Simulation summary

Ru2AgCu5 [P3m1], on the lattice of Ru2NiCu5
functional: PBEsol
remark: doubtful: the average over energy may be far from the value at the Fermi level itself, and can even change the other way
density of states within about 0.2 eV of the Fermi energy: 0.775 states/eV per atom

ZnCdLi2F6 [R3]
functional: r2SCAN shifted to the HSE06 gap
direct optical absorption onset E_onset at 1 μm⁻¹: 7.11 eV
calculated absorption onset relative to the band gap: 0.77 eV
direct optical absorption onset E_onset at 10 μm⁻¹: 7.67 eV
589 nm absorption coefficient due to k-conserving transitions: 0.00 per μm
η_max of an ideal 0.5 μm thick solar cell (direct transitions only): 0.0 %

Ti2TaSn [P4/mmm]
functional: PBEsol
heat of formation: -0.31 eV/atom

Co3CrS4 [P-43m]
functional: PBEsol
bulk modulus B: 75 GPa

GaSc3N [Pm-3m]
functional: MS1
density of states within about 0.4 eV of the Fermi energy: 0.439 states/eV per atom

Al4TaZr [F-43m]
functional: r2SCAN
shear modulus μ: 100 GPa
Young's modulus: 242 GPa
Poisson coefficient: 0.21
mass density: 6.37 g cm⁻³
bulk modulus (K): 140 GPa
universal anisotropy: 0.03

ordered Sn0.25Ge0.75 [P-4m2], at a temperature of 600 K
functional: r2SCAN
median free path of the heat carriers: 100 nm
v_median of heat-carrying phonons: 2.4 km s⁻¹
median relaxation time τ of the heat carriers: 45 ps

NiFeO3 [R3], at 600 K
functional: r2SCAN+U
κ_lat: 5.5 W/mK
κL (isotopically pure): 5.5 W/mK
lattice thermal conductivity at a grain size of 100 nm: 4.2 W/mK
lattice heat diffusivity: 1.4 mm²/s
isochoric heat capacity Cv: 3.98 MJ/(m³ K)
anharmonic phonon line width in % of frequency (heat-capacity-weighted average): 3.3

In2ScKI5Cl [P1]
functional: HSE06
mass density: 3.757 g cm⁻³
average nearest-neighbor distance: 2.933 Å
a: 8.241 Å
b-axis lattice constant: 8.534 Å
c lattice constant: 8.328 Å
first-shell ⟨d⟩ at the Sc site: 2.429 Å

PtAu2Sc3 [P4/mmm]
functional: PBEsol
ρλ perpendicular to the c-axis: 8.370 10⁻¹⁶ Ω m²
out-of-plane (c-axis) ρλ product: 14.29 10⁻¹⁶ Ω m²
Poisson's ratio (Hill): 0.370
longitudinal sound velocity vl (polycrystalline): 4.015 km s⁻¹
polycrystalline shear wave velocity: 1.821 km s⁻¹
Debye temperature derived from elastic moduli: 231.8 K

CuRh2Ge [P4/mmm]
functional: r2SCAN
Rh-4d N(EF) per eV per Rh atom: 0.80
Cu-3d N(EF) per eV per Cu atom: 0.43
Ge-4s N(EF) per eV per Ge atom: 0.021
Ge-4p N(EF) per eV per Ge atom: 0.092

As2TeS2 [C2/c]
functional: optB86b-vdW
volume per atom: 25.8 Å3/atom

GaMnV4 [P4/mmm]
functional: r2SCAN
real part of the dielectric constant at a wavelength of 633 nm: 9.2
imaginary dielectric function ε2(633 nm): 26

BeAs2 [C2/c]
functional: r2SCAN
bulk modulus B: 77 GPa

PtNi4Mn [F-43m]
functional: r2SCAN
principal component of the electric field gradient at the manganese site: 0.00 ×10²¹ V/m²
principal component of the electric field gradient at the nickel site: 2.13 ×10²¹ V/m²
quadrupole asymmetry parameter for nickel: 0.00
magnitude of e²qQ/h at the Ni site: 8.34 MHz
highest nuclear quadrupole resonance frequency of nickel: 4.17 MHz
principal component of the electric field gradient at the platinum site: 0.00 ×10²¹ V/m²

GaZnMgBa [R3m]
functional: r2SCAN
density of states at the Fermi level: 0.66 per eV per atom